Computed values

When SrSi (Pnma) is calculated with r2SCAN, the Im ε_inter at ħω = 3 eV is 15 and the Im ε_inter at ħω = 5 eV is 6.6.

When cubic Sr2MgSbO6 (Fm-3m, no. 225) is calculated with r2SCAN, the Im ε_inter at ħω = 0.5 eV is 8.5, the Im ε_inter at ħω = 0.75 eV is 3.9, the Im ε_inter at ħω = 1 eV is 1.8, the Im ε_inter at ħω = 1.25 eV is 1.3, the Im ε_inter at ħω = 1.5 eV is 1.7 and the Im ε_inter at ħω = 2 eV is 0.18.